First-principles data

When Ni2Co4Al3 in P-3m1 is calculated with SevenNet-l3i5 (machine-learned potential), the elastic constant C11 is 280.3 GPa, the elastic constant C12 is 116.5 GPa, the elastic constant C13 is 88.37 GPa, the elastic constant C33 is 348.7 GPa and the elastic constant C44 is 30.76 GPa.

When BiNbO4 in I41/a is calculated with DFT-PBEsol (remark: doubtful: the cell is unstable against strain in DFT), the elastic constant C11 is 196.5 GPa, the elastic constant C12 is 136.2 GPa, the elastic constant C13 is 72.65 GPa, the elastic constant C33 is 163.2 GPa and the elastic constant C44 is 25.76 GPa.

When W₅B₂₁ in P6₃/m, No. 176 is calculated with r²SCAN+rVV10 (remark: in the model cell's axes, which needn't be the real crystal's), the elastic constant C11 is 645 GPa, the elastic constant C12 is 111 GPa, the elastic constant C13 is 149 GPa, the elastic constant C33 is 563 GPa, the elastic constant C44 is 274 GPa and the elastic constant C66 is 267 GPa.

We ran MACE-MPA-0 (machine-learned potential) on TiMo4AlC2 in P-6m2 (remark: doubtful: the cell is unstable against strain in DFT) and found that its elastic constant C11 is 205.4 GPa, its elastic constant C12 is 275.4 GPa, its elastic constant C13 is 149.6 GPa, its elastic constant C33 is 377.6 GPa and its elastic constant C44 is 35.42 GPa.

When titanium carbide in P6̄m2, No. 187 is calculated with DFT-PBEsol (remark: doubtful: the cell is unstable against strain in DFT), the elastic constant C11 is 370.0 GPa, the elastic constant C12 is 103.4 GPa, the elastic constant C13 is 173.3 GPa, the elastic constant C33 is 459.4 GPa and the elastic constant C44 is -75.24 GPa.

We ran LC-ωPBE on BaSrBiVO6 in R3 (remark: doubtful: the cell is unstable against strain in DFT) and found that its elastic constant C11 is 147.1 GPa, its elastic constant C12 is 76.97 GPa, its elastic constant C13 is 38.84 GPa, its elastic constant C33 is 76.64 GPa and its elastic constant C44 is 6.49 GPa.

When TaPt₃ in Pm3̄m, No. 221 is calculated with EAM (force field), the elastic constant C11 is 187.3 GPa, the elastic constant C12 is 191.9 GPa and the elastic constant C44 is 54.70 GPa.

We ran PET-OMat-S (machine-learned potential) on Ti₃AsN in P6₃/mmc, No. 194 (remark: doubtful: the cell is unstable against strain in DFT) and found that its elastic constant C11 is 214.3 GPa, its elastic constant C12 is 122.7 GPa, its elastic constant C13 is 95.50 GPa, its elastic constant C33 is 150.1 GPa and its elastic constant C44 is -71.28 GPa.

When NaCl-type lithium hydride is calculated with MS2, the elastic constant C11 is 91.1 GPa. Experimentally, it has a C11 of 65.31 GPa (single crystal, 298 K, natural Li isotopes, adiabatic).

We ran DFT-PBEsol on KInS₂ in P3m1, No. 156 (remark: doubtful: the cell is unstable against strain in DFT) and found that its elastic constant C11 is 69.92 GPa, its elastic constant C12 is 31.94 GPa, its elastic constant C13 is 23.14 GPa, its elastic constant C33 is 95.22 GPa and its elastic constant C44 is -22.93 GPa.

When ScNb₂Al in P4/mmm, No. 123 is calculated with hybrid DFT (HSE06), the elastic constant C11 is 140.0 GPa, the elastic constant C12 is 154.2 GPa, the elastic constant C13 is 86.94 GPa, the elastic constant C33 is 209.4 GPa and the elastic constant C44 is 85.94 GPa.

We ran HSE06+D3 on inverse spinel nickel ferrite in Imma, No. 74 (remark: D3 may have made this false; in the model cell's axes, which needn't be the real crystal's) and found that its elastic constant C11 is 337 GPa, its elastic constant C12 is 140 GPa, its elastic constant C13 is 163 GPa, its elastic constant C33 is 289 GPa, its elastic constant C44 is 88.8 GPa and its elastic constant C66 is 63.3 GPa.